Simulation summary

r2SCAN+rVV10 predicts that GeS6Sn2 (P-31m) has a cell volume V (9 atoms) of 199.0 Å³.